Computed values

r2SCAN with HSE06 band edges gives a S_{O} center in InSiO3 (P-31m) (growth conditions most conducive to defect formation) (remark: further charges may be stable) an E_form at the VBM (q = 0) of 2.24 eV, an E_form at the VBM (q = -1) of 6.57 eV and an E_form at the VBM (q = -2) of 10.89 eV.

r2SCAN+rVV10 predicts that C9H24Cl2N2O (P-1) has a formation energy from the elements of -0.34 eV/atom.

r²SCAN gives SrGeF6 (Fm-3m) (+1.2% biaxial strain parallel to (111)) a calculated smallest valence-to-conduction band gap at the same k-point of 7.263 eV.

r²SCAN gives In2Pd2Ca3 (Pbcm) a Ca 3d PDOS at EF (states/eV/Ca atom) of 0.25, a Pd 4d PDOS at EF (states/eV/Pd atom) of 0.11, an In 5s PDOS at EF (states/eV/In atom) of 0.020 and an In 5p PDOS at EF (states/eV/In atom) of 0.79.